DFT results

cubic ZnS2 (zinc disulfide) [Pa-3, no. 205] / DFT (PBEsol) / ΔHf: -0.4 eV/atom
hexagonal Hf3Zr3MnInBi [P-6, no. 174], 1/1 superlattice / DFT (LDA) (remark: doubtful: it includes the strain energy of another functional's geometry) / ΔHf: -0.2 eV/atom
SrMgAg2In2 [P-3m1] / DFT (r2SCAN) / ΔHf: -0.3 eV/atom
trigonal Zr2PdMn3Al2 [P3m1, no. 156] / DFT (PBEsol) / ΔHf: -0.2 eV/atom
monoclinic AgPtCl2F4 [C2/m, no. 12] / DFT (r2SCAN) / ΔHf: -1.2 eV/atom
trigonal YbHgI2 [P-3m1, no. 164] / DFT (r2SCAN) / ΔHf: -1.3 eV/atom
tetragonal Sr2Pd2Ag [P4/mbm, no. 127] / PET-OMAD-S (machine-learned potential) / ΔHf: -0.4 eV/atom
monoclinic Sr2CaTi3O9 [Pm, no. 6] / MACE-MPA-0 (machine-learned potential) / ΔHf: -3.3 eV/atom
NaCl-type uranium nitride / optB88-vdW / ΔHf: -1.5 eV/atom; vs lab value: formation enthalpy = -296.49 kJ/mol, or -1.5365 eV/atom (298.15 K)
VCu3 [Fm-3m] / DFT (LDA) (remark: doubtful: it includes the strain energy of another functional's geometry) / ΔHf: 0.2 eV/atom
rhombohedral SrHfP2 [R-3m, no. 166] / hybrid DFT (HSE06) / ΔHf: -1.3 eV/atom
tetragonal In2GeSe [I-42d, no. 122] / r2SCAN+rVV10 / ΔHf: -0.3 eV/atom
tetragonal BeAl2SiP4 [I-42m, no. 121] / PET-OMat-S (machine-learned potential) / ΔHf: -0.5 eV/atom
LaMg15 [P-6m2] / DFT (r2SCAN) / ΔHf: 0.0 eV/atom
monoclinic BaSr2CaSe4 [P2/m, no. 10] / rev-vdW-DF2 / ΔHf: -2.1 eV/atom
cubic CaMgNiH4 [P213, no. 198] / DFT (r2SCAN) / ΔHf: -0.5 eV/atom